Formula	Symmetry	Functional	γ (r2SCAN) [mJ/(mol K²)]
CSnZr2 MAX phase	-	r2SCAN with the coupling to phonons	4.59
W7Zr	P4/mmm, no. 123	r2SCAN with the coupling to phonons	9.13